{"compound": "antiperovskite Ti3AlN", "method": "PBEsol+DMFT", "Sommerfeld coefficient [mJ/(mol K²)]": 12.005}
{"compound": "CuAu5", "space_group": "C2/m", "method": "r2SCAN", "E above hull [meV/atom]": 19, "cohesive energy per atom [eV atom⁻¹]": 3.51, "total density of states (TDOS) at EF [per eV per atom]": 0.27, "Sommerfeld constant without mass enhancement [mJ/(mol K²)]": 3.78, "ρ [g/cm^3]": 17.41, "heat of formation with spin-orbit effects included [eV atom⁻¹]": -0.008}
{"compound": "Ba2CuAl7", "space_group": "P-4m2", "method": "r2SCAN", "E above hull [meV/atom]": 61, "cohesive energy per atom [eV atom⁻¹]": 3.55, "total density of states (TDOS) at EF [per eV per atom]": 0.34, "Sommerfeld constant without mass enhancement [mJ/(mol K²)]": 7.9, "ρ [g/cm^3]": 3.81}
{"compound": "LaCu2InSi", "space_group": "P4/nmm", "method": "r2SCAN", "E above hull [meV/atom]": 0.0, "cohesive energy per atom [eV atom⁻¹]": 4.29, "total density of states (TDOS) at EF [per eV per atom]": 0.38, "Sommerfeld constant without mass enhancement [mJ/(mol K²)]": 4.45, "ρ [g/cm^3]": 7.12}
{"compound": "LaTeF", "space_group": "P-6m2", "method": "PBEsol", "absolute entropy at 298.15 K [J/(mol K)]": 108.18}
{"compound": "MgGaAlTe4", "space_group": "I-4", "method": "r²SCAN+rVV10", "Cv (T = 50 K) [J/(mol K)]": 70.7, "Cv (T = 100 K) [J/(mol K)]": 116.9, "Cv (T = 200 K) [J/(mol K)]": 153.3, "Cv (T = 298 K) [J/(mol K)]": 164.5, "Cv (T = 600 K) [J/(mol K)]": 172.2, "Cv (T = 1000 K) [J/(mol K)]": 173.6}
{"compound": "Pd6Ag5Sn", "space_group": "P2/m", "method": "r2SCAN", "cohesive energy per atom [eV atom⁻¹]": 3.72, "total density of states (TDOS) at EF [per eV per atom]": 0.22, "Sommerfeld constant without mass enhancement [mJ/(mol K²)]": 6.2, "ρ [g/cm^3]": 11.03, "heat of formation with spin-orbit effects included [eV atom⁻¹]": -0.201}
{"compound": "Dy2HfS5", "space_group": "Pnma", "method": "r2SCAN", "vibrational contribution to the entropy at 50 K [J/(mol K)]": 24.0, "vibrational contribution to the entropy at 100 K [J/(mol K)]": 76.8, "vibrational contribution to the entropy at 200 K [J/(mol K)]": 173.6, "vibrational contribution to the entropy at 298 K [J/(mol K)]": 243.2, "vibrational contribution to the entropy at 600 K [J/(mol K)]": 376.0, "vibrational contribution to the entropy at 1000 K [J/(mol K)]": 476.0}
{"compound": "Y5In4Al", "space_group": "P4/mmm", "method": "r2SCAN", "E above hull [meV/atom]": 41, "cohesive energy per atom [eV atom⁻¹]": 3.95, "total density of states (TDOS) at EF [per eV per atom]": 0.43, "Sommerfeld constant without mass enhancement [mJ/(mol K²)]": 10.2, "ρ [g/cm^3]": 5.98}
{"compound": "double perovskite Ba2MnWO6", "method": "r²SCAN, quasi-harmonic to first order, at constant pressure, with the electrons' part, if any", "r2SCAN isobaric heat capacity at 300 K [J/(mol K)]": 209}
{"compound": "MgAg6Ga8", "space_group": "R-3", "method": "r2SCAN", "E above hull [meV/atom]": 61, "cohesive energy per atom [eV atom⁻¹]": 2.75, "total density of states (TDOS) at EF [per eV per atom]": 0.29, "Sommerfeld constant without mass enhancement [mJ/(mol K²)]": 10.2, "ρ [g/cm^3]": 7.56}
{"compound": "Ti3WIr2", "space_group": "P4/mmm", "method": "r2SCAN", "E above hull [meV/atom]": 57, "cohesive energy per atom [eV atom⁻¹]": 6.72, "total density of states (TDOS) at EF [per eV per atom]": 0.59, "Sommerfeld constant without mass enhancement [mJ/(mol K²)]": 8.40, "ρ [g/cm^3]": 13, "heat of formation with spin-orbit effects included [eV atom⁻¹]": -0.670}
{"compound": "BaCa3Ir", "space_group": "Pm-3m", "method": "r2SCAN", "E above hull [meV/atom]": 63, "cohesive energy per atom [eV atom⁻¹]": 3.29, "total density of states (TDOS) at EF [per eV per atom]": 0.47, "Sommerfeld constant without mass enhancement [mJ/(mol K²)]": 5.60, "ρ [g/cm^3]": 4.06, "heat of formation with spin-orbit effects included [eV atom⁻¹]": -0.184}
{"compound": "Y12Ru6Sn", "space_group": "Im-3", "method": "r2SCAN", "E above hull [meV/atom]": 69, "cohesive energy per atom [eV atom⁻¹]": 5.10, "total density of states (TDOS) at EF [per eV per atom]": 0.71, "Sommerfeld constant without mass enhancement [mJ/(mol K²)]": 31.9, "ρ [g/cm^3]": 6.20, "heat of formation with spin-orbit effects included [eV atom⁻¹]": -0.336}
{"compound": "Ti3ZnN", "space_group": "Cmcm", "method": "r2SCAN", "Cv (T = 50 K) [J/(mol K)]": 13.5, "Cv (T = 100 K) [J/(mol K)]": 48.0, "Cv (T = 200 K) [J/(mol K)]": 88.0, "Cv (T = 298 K) [J/(mol K)]": 104.0, "Cv (T = 600 K) [J/(mol K)]": 118.5, "Cv (T = 1000 K) [J/(mol K)]": 122.5}
{"compound": "Pd3SeS5", "space_group": "R3", "method": "PBEsol+DMFT", "Sommerfeld coefficient [mJ/(mol K²)]": 7.911}
{"compound": "AgInTeSe", "space_group": "Cc", "method": "r²SCAN+rVV10", "Cv (T = 50 K) [J/(mol K)]": 49.6, "Cv (T = 100 K) [J/(mol K)]": 78.0, "Cv (T = 200 K) [J/(mol K)]": 93.2, "Cv (T = 298 K) [J/(mol K)]": 96.8, "Cv (T = 600 K) [J/(mol K)]": 98.8, "Cv (T = 1000 K) [J/(mol K)]": 99.6}
{"compound": "zircon-type LuVO4", "space_group": "I41/amd", "system": "element: V", "method": "r²SCAN+U, harmonic, at constant volume", "phonon heat capacity at 298 K in the harmonic approximation (r2SCAN+U) [J/(mol K)]": 111.0}
{"compound": "NbAlN", "space_group": "P4/nmm", "method": "PBEsol+DMFT", "Sommerfeld coefficient [mJ/(mol K²)]": 2.610}
{"compound": "MnGaB", "space_group": "Cmmm", "method": "PBEsol+DMFT", "Sommerfeld coefficient [mJ/(mol K²)]": 7.041}
{"compound": "NpAm6O12", "space_group": "R-3", "method": "r2SCAN", "vibrational contribution to the entropy at 50 K [J/(mol K)]": 49, "vibrational contribution to the entropy at 100 K [J/(mol K)]": 148, "vibrational contribution to the entropy at 200 K [J/(mol K)]": 340, "vibrational contribution to the entropy at 298 K [J/(mol K)]": 492, "vibrational contribution to the entropy at 600 K [J/(mol K)]": 796, "vibrational contribution to the entropy at 1000 K [J/(mol K)]": 1032}
{"compound": "ScOBr", "space_group": "R-3m", "method": "r²SCAN+D4, harmonic", "band-edge frequency ratio f_upper/f_lower of the first phononic bandgap calculated with r2SCAN (1 if no gap exists)": 1, "r2SCAN zero-point vibrational energy [meV/atom]": 51.4, "DFT (r2SCAN) vibrational entropy at T = 298 K [J/(mol K)]": 72.9}
{"compound": "HfCoCuAl", "space_group": "F-43m", "method": "r2SCAN", "E above hull [meV/atom]": 57, "cohesive energy per atom [eV atom⁻¹]": 5.05, "total density of states (TDOS) at EF [per eV per atom]": 0.25, "Sommerfeld constant without mass enhancement [mJ/(mol K²)]": 2.40, "ρ [g/cm^3]": 9.52, "heat of formation with spin-orbit effects included [eV atom⁻¹]": -0.408}
{"compound": "ZnInAlSe4", "space_group": "I-4", "method": "r²SCAN+rVV10", "Cv (T = 50 K) [J/(mol K)]": 59.5, "Cv (T = 100 K) [J/(mol K)]": 110.6, "Cv (T = 200 K) [J/(mol K)]": 150.5, "Cv (T = 298 K) [J/(mol K)]": 162.4, "Cv (T = 600 K) [J/(mol K)]": 171.5, "Cv (T = 1000 K) [J/(mol K)]": 173.6}